Calculations on Ac₈Y₇TmO₂₄ in P1 with HSE06 hybrid DFT (remark: 4f levels left out) yield a computed band-gap energy of 5.33 eV.
Calculations on Cd3STe2 in Imm2 with evGW0@r2SCAN yield a computed band-gap energy of 1.59 eV.
With HSE06 hybrid DFT, we obtain for PuMnRbBr₆ in P-31c a computed band-gap energy of 3.41 eV.
Calculations on Pd₁₄TaSc in P4/mmm with r2SCAN meta-GGA yield a computed band-gap energy of 0.00 eV.